DFT results

Within r2SCAN, Ba$_2$Au$_{15}$In$_2$ (R$\bar{3}$m) is found to have a formation energy from the elements of -0.33 eV/atom.
Within r2SCAN+U, BaFeO$_4$ (barium ferrate(VI)) (Pnma) is found to have a C$_{44}$ of 0.3 GPa, a C$_{55}$ of 27.5 GPa and a C$_{66}$ of 18.0 GPa.
Ca2MnIr3Ge4 (P-4m2) was studied in r2SCAN, where its net magnetization equals 0.00 μ_B/atom.
Pd$_6$ZnAl$_5$ (Immm) was studied in r2SCAN, where its mean net atomic charge of Pd from Bader analysis equals -1.60 e, its mean net atomic charge of Zn from Bader analysis equals 0.44 e and its mean net atomic charge of Al from Bader analysis equals 1.83 e.
Within r2SCAN, Mn on amorphous HfO2 (remark: a learned potential made the glass) is found to have a vacuum work function of the electrode cleaved from the insulator of 4.330 eV and an unrelaxed work of adhesion of 3.119 J/m2.
The Zn vacancy in CaZnOS (calcium zinc oxysulfide) (P6$_3$mc) was studied in DD-RSH-CAM (remark: further charges may be stable), where its (+4/+2) defect level above the top of the valence band equals 0.90 eV, its (+4/+2) defect level below the bottom of the conduction band equals 4.07 eV, its (+2/0) defect level above the top of the valence band equals 1.56 eV, its (+2/0) defect level below the bottom of the conduction band equals 3.41 eV, its (0/-1) defect level above the top of the valence band equals 2.10 eV and its (0/-1) defect level below the bottom of the conduction band equals 2.87 eV.
Within r2SCAN, RhPdZnIn (F$\bar{4}$3m) is found to have a D(E$_F$) of 0.53 per eV per atom.
ErRhGe (Pnma) was studied in r2SCAN, where its number of electrons in occupied 4p states per Ge atom equals 2.9 and its normalized first moment of the occupied Ge 4p projected density of states about E$_F$ equals -3.25 eV.
Li$_2$RbPSe$_2$S$_2$ (Fmm2) was studied in HSE06+BSE, where its lowest direct exciton binding energy equals 0.586 eV.
BaLa$_2$ZnO$_5$ (I4/mcm) was studied in r2SCAN, where its C$_{11}$ equals 192 GPa, its C$_{12}$ equals 87.0 GPa, its C$_{13}$ equals 74.6 GPa, its C$_{33}$ equals 206 GPa, its C$_{44}$ equals 61.4 GPa and its C$_{66}$ equals 56.9 GPa.
BaPd(PO$_4$)$_2$ (R$\bar{3}$) was studied in HSE06, where its computed minimum direct band gap equals 3.33 eV and its bandgap calculated with spin–orbit coupling (SOC) equals 3.27 eV.
Np$_2$NiIr$_3$ (R$\bar{3}$m) was studied in r2SCAN, where its average vacancy-set energy equals 1.86 eV.
La$_3$Cd$_2$ (I4/mmm) was studied in AM05, where its computed VBM–CBM gap equals 0.00 eV.
Within r2SCAN+rVV10, Ba$_2$CeMnS$_5$ (Cmc2$_1$) is found to have a nearest-neighbour bond length d(Mn–S) of 2.32 Å, a nearest-neighbour bond length d(Ce–S) of 2.64 Å and a nearest-neighbour bond length d(Ba–S) of 3.07 Å.
PdAgSb$_4$ (P4/mmm) was studied in r2SCAN, where its DOS near E$_F$ (about ±0.4 eV) equals 0.434 states/eV per atom.
YScSi2O7 (C2) was studied in r2SCAN, where its powder d$_{eff}$ equals 0.70 pm/V, its largest nonlinear optical coefficient d with fundamental and second harmonic polarised in the same direction equals 0.94 pm/V and its Miller's ratio equals 0.064 pm/V.